DFT results

## NaCdF3 [R3c]
r²SCAN results
net moment: 0.00 μB/atom

## KMnVO4 [No. 150]
PBEsol results
net moment: 0.00 μB/atom

## niobium(V) oxynitride (NbON) [No. 109]
r²SCAN+rVV10 results
net moment: 0.00 μB/atom

## Mg2NiPdSb2 [No. 115]
r²SCAN+rVV10 results
net moment: 0.00 μB/atom

## Cs3SnF5 [No. 36]
r²SCAN+rVV10 results
net moment: 0.00 μB/atom

## CaZn(SeCN)4 [No. 82]
r²SCAN results
net moment: 0.00 μB/atom

## Na6TaNbSe8 [No. 216]
HSE06 results
net moment: 0.00 μB/atom

## LiBr·H2O [No. 63]
r²SCAN+rVV10 results
net moment: 0.00 μB/atom

## CsLi2Sb [Pmmn]
r²SCAN results
net moment: 0.00 μB/atom

## Ca2Ag3Pb [No. 191]
r²SCAN results
net moment: 0.00 μB/atom

## Ca3Fe8Ge2As6 [No. 38]
r²SCAN results
net moment: 0.00 μB/atom

## yttrium(III) fluoride (YF3) [No. 159]
r²SCAN0 results
net moment: 0.00 μB/atom

## Ca3ZnS3Br2 [No. 156]
r²SCAN results
net moment: 0.00 μB/atom

## Na2ZrS3 [No. 12]
r²SCAN results
net moment: 0.00 μB/atom

## TlNbS3 [No. 62]
r²SCAN+rVV10 results
net moment: 0.00 μB/atom

## Ba4BN3H2 [R-3m]
HSE06 results
net moment: 0.00 μB/atom

## YPtSi [No. 187]
r²SCAN results
net moment: 0.00 μB/atom

## artroeite (PbAl(OH)2F3)
r²SCAN+rVV10 results
net moment: 0.00 μB/atom

## AgGaP2Se6 [No. 163]
r²SCAN+rVV10 results
net moment: 0.00 μB/atom

## KPtP [P213]
r²SCAN results
net moment: 0.00 μB/atom

## Sc3Ir3Si4 [No. 229]
PBE results
net moment: 0.00 μB/atom

## LuAlN2 [No. 156]
r²SCAN+rVV10 results
net moment: 0.00 μB/atom

## Cs4FeO2I2 [No. 71]
r²SCAN+rVV10 results
net moment: 0.00 μB/atom

## Bi3ScO3F6 [No. 148]
r²SCAN results
net moment: 0.00 μB/atom